First-principles data

At the r²SCAN level, tetragonal Ca2HgH6 in I4/mmm, #139 shows a unit cell volume (18 atoms) of 204.8 Å³.
At the r²SCAN+rVV10 level, hexagonal Hf2Ti2Al3 in P6/mmm, #191 shows a unit cell volume (Z = 1) of 122.1 Å³.
According to PET-OMAD-S (machine-learned potential), BaPt2CuAu2 in Cccm has a unit cell volume of 464.5 Å³ and a number of atoms in the cell of 24.
At the PBEsol level, orthorhombic AuCo2Sn2 in Pmma, #51 shows a unit cell volume of 160.1 Å³ and a number of formula units Z of 2.
According to r²SCAN, tetragonal SrRh2SiGe in P4/nmm, #129 has a unit cell volume (Z = 2) of 180.7 Å³.
According to r²SCAN+rVV10, orthorhombic In2ClF in Pmc21, #26 has a unit cell volume of 194.9 Å³ and a number of atoms in the cell of 8.
According to PET-OMAD-S (machine-learned potential), trigonal ScAgSe2 in P-3m1, #164 has a unit cell volume (4 atoms) of 83.14 Å³.
At the RPBE+SOC level, tetragonal Sn (tin) in I4/mmm, #139 shows a unit cell volume of 322.7 Å³, a number of atoms in the cell of 8 and a volume per atom of 40.34 Å³.
At the r²SCAN+rVV10 level, Zr4N5 in C2/m shows a unit cell volume of 236.5 Å³ and a number of formula units Z of 2.
At the r²SCAN level, orthorhombic NaPbCuO4 in Imma, #74 shows a unit cell volume (Z = 4) of 379.4 Å³.
According to SevenNet-0 (machine-learned potential), trigonal W2Ru7Pt in P3m1, #156 has a unit cell volume of 147.1 Å³ and a number of atoms in the cell of 10.
According to r²SCAN, RbAg2F7 in Pnma has a unit cell volume (40 atoms) of 671.2 Å³ and a volume per atom of 16.78 Å³.
According to PET-OMat-S (machine-learned potential), Heusler NbCo2Al in Fm-3m has a unit cell volume of 212.7 Å³ and a number of atoms in the cell of 16.
According to r²SCAN+D4, orthorhombic SiH3Br (bromosilane) in Cmc21, #36 has a unit cell volume (20 atoms) of 351.2 Å³ and a volume per atom of 17.56 Å³.
According to SevenNet-l3i5 (machine-learned potential), double perovskite Sr2TiMoO6 in Fm-3m, #225 has a unit cell volume (Z = 4) of 515.6 Å³ and a volume per atom of 12.89 Å³.
At the CHGNet 0.3.0 (machine-learned potential) level, TiGe in F-43m shows a unit cell volume of 207.6 Å³ and a number of formula units Z of 4.
At the PBE level, fcc cobalt shows a unit cell volume of 43.93 Å³, a number of atoms in the cell of 4 and a volume per atom of 10.98 Å³.
According to PBEsol, Ga2B4As3Sb3 in P3m1 has a unit cell volume of 223.6 Å³ and a number of formula units Z of 1.
According to r²SCAN+U, WO3 in R3c has a unit cell volume (hexagonal axes) of 1278 Å³, a number of formula units Z of 24 and a volume per atom of 13.31 Å³.
At the HSE06 level, Mg2TiS4 in Cmmm shows a unit cell volume (Z = 2) of 270.8 Å³ and a volume per atom of 19.34 Å³.
According to PET-OMat-S (machine-learned potential), trigonal Ti3MoAl2 in P-3m1, #164 has a unit cell volume (Z = 1) of 96.68 Å³.
At the PET-OMat-S (machine-learned potential) level, orthorhombic SiC (silicon carbide) in Pmma, #51 shows a unit cell volume (8 atoms) of 86.17 Å³.
According to PBEsol, tetragonal Pd3Pt5 in I4/mmm, #139 has a unit cell volume (16 atoms) of 236.5 Å³ and a volume per atom of 14.78 Å³.
At the r²SCAN level, monoclinic NaLi2PdF8 in P2/m, #10 shows a unit cell volume of 139.8 Å³ and a number of formula units Z of 1.